Formula  Symmetry  Functional  Density [g cm⁻³]  E_coh [eV per atom]
Rb2TiIrO6  Cmc21, No. 36  r²SCAN  6.08  4.90